Computed values

We ran r²SCAN on Ag2BeSnS4 in I-42m and found that its largest shear thickness coupling k2 is 1.6 %, its largest clamped film e31f is 0.23 C/m² and its largest harvesting figure is 0.62 GPa.
When AgMg2GaTe4 in I-42m is calculated with r2SCAN+rVV10 and r2SCAN, the largest shear thickness coupling k2 is 0.7 %, the largest clamped film e31f is 0.11 C/m² and the largest harvesting figure is 0.2 GPa.
We ran r2SCAN+rVV10 and r2SCAN on KSnSb in P63mc and found that its largest shear thickness coupling k2 is 0.7 %, its largest clamped film e31f is 0.19 C/m² and its largest harvesting figure is 0.46 GPa.
When BiTeI in P3m1 is calculated with r2SCAN+rVV10 and r2SCAN, the largest shear thickness coupling k2 is 2.0 %, the largest clamped film e31f is 0.46 C/m² and the largest harvesting figure is 0.71 GPa.
When InGa2As3 in Cc is calculated with r2SCAN+rVV10 and r2SCAN, the largest shear thickness coupling k2 is 0.4 %, the largest clamped film e31f is 0.16 C/m² and the largest harvesting figure is 0.19 GPa.
When ordered Mg0.5Zn0.5S in Cm is calculated with r²SCAN, the largest shear thickness coupling k2 is 2.6 %, the largest clamped film e31f is 0.26 C/m² and the largest harvesting figure is 1.0 GPa.
We ran r2SCAN and HSE06 on Al3Sn(BO3)4 in R32 and found that its largest shear thickness coupling k2 is 0.0 %, its largest clamped film e31f is 0.14 C/m² and its largest harvesting figure is 0.16 GPa.
When weberite-type Gd3NbO7 in C2221 is calculated with GGA-PBEsol, the largest shear thickness coupling k2 is 0.6 %, the largest clamped film e31f is 0.57 C/m² and the largest harvesting figure is 1.0 GPa.